DFT results

Formula, Symmetry, Case, measured, Method, Remark, Result
ZnPdF6(01-12)/SrMnO3(111) heterointerface, -, -, -, r²SCAN+rVV10 with HSE06 band edges, -, barrier height for holes going from the film to the substrate -2.14 eV; barrier height for electrons going from the substrate to the film -0.19 eV
Ba2InUS6, P21/c, -, -, r²SCANh, -, magnetic moment 0.0 μB/atom
Nd5Sb3, P63/mcm, -, -, r²SCAN+rVV10, -, electric field gradient (EFG) Vzz at antimony nuclei 6.53 ×10²¹ V/m²; quadrupole asymmetry parameter for antimony 0.58; absolute value of eQV_zz/h at the antimony nucleus 85.7 MHz; highest NQR transition frequency for Sb 24.3 MHz
CrP2O7, P-1, -, -, r²SCAN+U, -, average electron effective mass 4.40 mₑ
SnGeS2, Pmc21, holes, -, HSE06 + SOC, -, thermopower S with 1e+18 carriers/cm³ at 300 K 405 uV/K; thermopower S with 1e+19 carriers/cm³ at 300 K 215 uV/K; thermopower S with 1e+20 carriers/cm³ at 300 K 80 uV/K; thermopower S with 1e+21 carriers/cm³ at 300 K 57 uV/K
GeP, R-3m, -, -, r²SCAN+rVV10, -, reflectivity for light of wavelength 450 nm 40 %; reflectivity for light of wavelength 550 nm 37 %; reflectivity for light of wavelength 633 nm 36 %; reflectivity for light of wavelength 650 nm 36 %
LaAu2(SO4)4(10-1) slab, C2/m, "outermost layer 2 O, subsurface 2 O, 2 O and 2 S, from the bulk band edges", -, HSE06, -, surface electron affinity 6.0 eV
Sr3YIrO6, R-3c, -, -, r²SCAN, -, bulk elastic modulus 119 GPa
TiNbMn2, P4/mmm, -, -, r²SCAN, -, "ε″ (interband, 0.5 eV) 33; ε″ (interband, 0.75 eV) 26; ε″ (interband, 1 eV) 14; ε″ (interband, 1.25 eV) 18; ε″ (interband, 1.5 eV) 21; ε″ (interband, 2 eV) 30"
HfWO4, Cmmm, -, -, HSE06, -, calculated band-gap energy 0.9 eV
Na3PaNp2Te6, C2/m, -, -, r²SCAN+rVV10, -, bare plasma frequency ωpl 0.83 eV; root-mean-square Fermi velocity 1.30 ×10⁵ m/s; figure of merit ρ0λ 114 ×10⁻¹⁶ Ω m²; lowest plasma frequency ωp 0.67 eV; maximum plasma frequency 1.03 eV; product of bulk resistivity and mean free path (ρ0λ) along the optimal axis 78.7 ×10⁻¹⁶ Ω m²
CuHg2AlTe4, Pmn21, -, -, r²SCAN + SOC, "The undoped crystal's own electrons and holes change the coefficient by 10 μV/K or more up to 10¹⁸ per cm³ at 600 K and up to 10¹⁹ at 900 K, and the second set's often at heavier doping and lower temperature too. Those values, of which some even have their sign reversed, hang on the gap, and on giving electrons and holes the same relaxation time. r2SCAN usually makes a gap too narrow. HSE06 gives these bands a gap of 0.80 eV", thermoelectric power of the undoped crystal at 300 K with density-of-states scattering -601 uV/K; thermoelectric power of the undoped crystal at 600 K with density-of-states scattering -293 uV/K; thermoelectric power of the undoped crystal at 900 K with density-of-states scattering -195 uV/K
NbWS3Se, Pm, -, -, rVV10, without LO-TO splitting, highest phonon wavenumber at q = 0 (without LO–TO splitting) 373 cm^-1
CsK2ZrCl8, P2/m, -, -, r²SCAN+rVV10 shifted to the HSE06 gap, -, refractive index in the long-wavelength limit 2.50; ε∞ 6.24; optical anisotropy Δn in the long-wavelength limit 1.819; birefringence Δn at 589 nm 1.068; absorption threshold for vertical transitions at α = 1 μm⁻¹ 1.62 eV; calculated offset of the absorption onset above the band gap 0.01 eV
MgNi, P63/mmc, -, -, r²SCAN, -, free-carrier plasma energy without interband screening 3.78 eV; smallest principal Drude plasma energy ħω_p 3.53 eV; lowest plasmon excitation energy 12.10 eV; localized surface plasmon resonance quality factor −ε1/ε2 at 633 nm 0.66; solar absorptivity of the opaque material 36 %; visible light transmittance of a 10 nm film 33 %
BeCdGe2P4, I-4, P vacancy, -, r²SCAN with HSE06 band edges, further charges may be stable, ZPL position for electron capture by a center of charge 0 0.99 eV; E_rel (e⁻ capture at q = 0) 0.21 eV; average phonon energy for electron capture in charge state 0 33 meV; lower-bound estimate of the Huang–Rhys parameter S for electron trapping in charge state 0 6.4; classical barrier height Eb for radiationless electron capture at defect charge 0 0.74 eV; PL band maximum ħω_max for radiative capture of a CBM electron in charge state 0 0.78 eV
MnCrO4, Cmcm, at a temperature of 600 K, -, r²SCAN+U, -, median mean free path Λ of thermal energy carriers 10 nm; median velocity of the phonons responsible for heat conduction 3.0 km s⁻¹; median heat-carrier lifetime 3.3 ps
Cu2ZnIn2S5, Cm, -, -, r²SCAN + SOC, "The undoped crystal's own electrons and holes change the coefficient by 10 μV/K or more up to 10¹⁹ per cm³ at 600 K and up to 10²⁰ at 900 K, and the second set's often at heavier doping and lower temperature too. Those values, of which some even have their sign reversed, hang on the gap, and on giving electrons and holes the same relaxation time. r2SCAN usually makes a gap too narrow. HSE06 gives these bands a gap of 1.17 eV", "electrical conductivity per relaxation time σ/τ of the undoped material in its most conductive direction at 300 K 0.0060 ×10¹⁸ per Ω m s; electrical conductivity per relaxation time σ/τ of the undoped material in its most conductive direction at 600 K 0.27 ×10¹⁸ per Ω m s; electrical conductivity per relaxation time σ/τ of the undoped material in its most conductive direction at 900 K 1.1 ×10¹⁸ per Ω m s; σ2/τ (undoped, 300 K) 0.0046 ×10¹⁸ per Ω m s; σ2/τ (undoped, 600 K) 0.21 ×10¹⁸ per Ω m s; σ2/τ (undoped, 900 K) 0.89 ×10¹⁸ per Ω m s"
Ta3ReRu, P4/mmm, -, -, r²SCAN, -, N(EF) with SOC 0.56 per eV per atom
Ba3Ga2As4, C2/m, -, -, r²SCAN+rVV10, -, K/G 1.91; speed of longitudinal sound waves 3.34 km s⁻¹; transverse wave speed cT 1.86 km s⁻¹; average sound velocity 2.07 km s⁻¹; Debye temp. 200 K; κ_min 0.42 W/(m·K)
SrPdCl6, R-3m, -, -, r²SCAN+rVV10, -, me* in the ab plane 0.48 mₑ; electron effective mass along c 0.32 mₑ
CsNS2O4F2, P21/c, "(10-1) surface, ending in O over N", -, r²SCAN, -, height of occupied surface states above the valence-band maximum (VBM) 0.14 eV; directionally averaged tensile surface stress 0.1 N/m
BeO, P42/mnm, -, "BeO (P63mc): electronic permittivity 2.95 (square of refractive index), size of the birefringence 0.014 (single crystal); BeO (hexagonal, P63mc): refractive index 1.719 (293 K)", HSE06, -, ε∞ 2.86; refraction index 1.69; linear birefringence 0.013; sub-bandgap reflectance 0.066; electronic polarizability volume 1.30 Å³ per formula unit
Tl4Mg3Cl10, I4/mmm, -, -, r²SCAN+rVV10, -, 6s orbital population per Tl atom (occupied states) 2.0; centre of gravity of the occupied Tl 6s states with respect to the top of the valence band -2.68 eV; 6p orbital population per Tl atom (occupied states) 0.7; 3p orbital population per Cl atom (occupied states) 5.6; centre of gravity of the occupied Cl 3p states with respect to the top of the valence band -1.63 eV
La5Au3Al17, I4mm, -, -, r²SCAN, "metallic, and in good metals electrons carry most of the heat", K/G 1.76; speed of longitudinal sound waves 5.16 km s⁻¹; transverse wave speed cT 2.94 km s⁻¹; average sound velocity 3.26 km s⁻¹; Debye temp. 352 K; κ_min 0.81 W/(m·K)
α-cristobalite GeO2(100) slab, P41212, "outermost layer GeO, subsurface O, from the bulk band edges", -, HSE06, -, surface electron affinity 4.5 eV
ordered MnCo2Ga0.75Al0.25, R-3m, -, -, r²SCAN, -, electronic DOS at the Fermi energy 0.37 per eV per atom
Mg2ScPN4, Pmn21, -, -, r²SCAN, -, electron Fröhlich parameter αe 1.81; electron polaron binding energy Ep 168 meV; m*_pol (electron) 2.2 mₑ; Fröhlich α (holes) 2.69; E_bind of the hole polaron 254 meV; average longitudinal optical (LO) phonon energy 91 meV
Ba2SrMg2Sb4, C2/m, -, -, PBEsol+D3(BJ), -, calculated band-gap energy 0.0 eV
ordered ZnTe0.5Se0.5, P3m1, holes, -, r²SCAN + SOC, "The undoped crystal's own electrons and holes change the coefficient by 10 μV/K or more up to 10¹⁸ per cm³ at 900 K, and the second set's often at heavier doping and lower temperature too. Those values hang on the gap, and on giving electrons and holes the same relaxation time. r2SCAN usually makes a gap too narrow. HSE06 gives these bands a gap of 1.21 eV", thermopower S with 1e+18 carriers/cm³ at 900 K 488 uV/K; thermopower S with 1e+19 carriers/cm³ at 900 K 367 uV/K; thermopower S with 1e+20 carriers/cm³ at 900 K 189 uV/K; thermopower S with 1e+21 carriers/cm³ at 900 K 74 uV/K
film of ZrC(100) on Si2CN4(100), -, -, -, r²SCAN+rVV10 with HSE06 band edges, this method failed a lab check: a barrier's change between two metals on one substrate, Ec − EF at the interface 3.64 eV; EF − Ev at the interface 2.13 eV
Y12ScIn3, P4/mmm, -, -, r²SCAN, -, volume magnetization μ0M 0.15 T; P(EF) 29 %